First-principles data

Calculations on SrLuCuS3 [Cmcm] with DFT-PBEsol yield a lowest zone-center optical phonon frequency (negative if imaginary) of 53.13 1/cm, a coefficient of linear expansion at 300 K averaged over the three principal axes of 14.53 10⁻⁶/K, a mode-averaged Grüneisen parameter at T = 300 K of 1.458, a constant-pressure heat capacity at 300 K of 141.90 J/(mol K) and an entropy at 298.15 K of 199.80 J/(mol K).
With DFT (r2SCAN), we obtain for Mn6FeRu5 [Immm] an energy above the hull (EAH) of 27 meV atom⁻¹, an E_coh per atom of 4.72 eV atom⁻¹, a DOS at the Fermi level of 0.79 per eV per atom, a bare electronic specific heat coefficient γ of 22.4 mJ/(mol K²) and a ρ_calc of 9.23 g cm⁻³.